Calculated properties

r2SCAN+rVV10 gives ordered SnSe0.5S1.5 [P-1] a monolayer IP of 6.81 eV, an E_vac − E_CBM (monolayer) of 5.23 eV, a monolayer thickness t (top to bottom atomic plane) of 3.24 Å, a lattice strain on going from bulk to free-standing monolayer of -0.2 %, an interlayer spacing in the crystal of 6.13 Å and a d_min (interlayer, atom to atom) of 3.65 Å.